Computed values

Crystal, Symmetry, Functional, Plasma energy ħω_p [eV], RMS Fermi velocity [×10⁵ m/s], ρλ [×10⁻¹⁶ Ω m²], Minimum plasma energy ħω_p [eV], Highest plasma frequency ωp in any direction [eV], Resistivity scaling figure of merit ρλ for the best axis [×10⁻¹⁶ Ω m²]
Sr4InSi, "C2/c, no. 15", r2SCAN, 2.05, 4.31, 65.2, 0.88, 3.28, 31.8
Ag13Au3, "Amm2, no. 38", r2SCAN, 7.90, 12.7, 10.3, 7.64, 8.09, 9.87
Zr7Rh2Pt2, "Imm2, no. 44", r2SCAN, 2.34, 2.16, 22.5, 1.50, 3.38, 12.1
La6InGe2, "Immm, no. 71", r2SCAN, 1.42, 1.82, 49.0, 0.99, 1.77, 35.9